According to r2SCAN+rVV10, monoclinic C10H14O3S2 in P21 has an energy above hull of 211 meV/atom, a cohesive energy of 4.50 eV/atom and a density of 1.51 g/cm³.